With r²SCAN, we obtain for intermetallic Hf4W (I4/m) a minimum optical phonon frequency ω_min at the Γ point (imaginary modes negative) of 52.47 cm-1. Calculations on CuCd2GaS4 (I-4) with PBEsol yield a minimum optical phonon frequency ω_min at the Γ point (imaginary modes negative) of 60.39 cm-1. Calculations on Sc3As2S (Immm) with HISS yield a minimum optical phonon frequency ω_min at the Γ point (imaginary modes negative) of 123.8 cm-1. With r²SCAN, we obtain for CdCaOSe (P63mc) a minimum optical phonon frequency ω_min at the Γ point (imaginary modes negative) of 45.04 cm-1, a relative permittivity εr (electronic contribution, averaged over directions) of 5.091 and a directionally averaged long-wavelength refractive index of 2.256. Calculations on magnesium zinc sulfide (MgZn4S5) (I-4m2) with PBEsol yield a minimum optical phonon frequency ω_min at the Γ point (imaginary modes negative) of 60.73 cm-1, a relative permittivity εr (electronic contribution, averaged over directions) of 5.649, a directionally averaged long-wavelength refractive index of 2.377 and an optical birefringence (extraordinary minus ordinary) of -0.027. With r²SCAN, we obtain for PbCdSSe (P63mc) (on the lattice of HgCdSSe) a minimum optical phonon frequency ω_min at the Γ point (imaginary modes negative) of -36.96 cm-1. Calculations on Al2Ga2P2AsSb (Pmm2) with LDA yield a minimum optical phonon frequency ω_min at the Γ point (imaginary modes negative) of 68.89 cm-1. With PBEsol, we obtain for silicon(IV) oxide (SiO2) (C2221) ([001] axis strained by +4.5%, remaining dimensions unchanged) a minimum optical phonon frequency ω_min at the Γ point (imaginary modes negative) of 29.29 cm-1, a relative permittivity εr (electronic contribution, averaged over directions) of 2.181 and a directionally averaged long-wavelength refractive index of 1.477. Measurements on unstrained SiO2 (amorphous) find an electronic permittivity of 2.13 (293 K, square of refractive index) and a refractive index of 1.46 (infrared).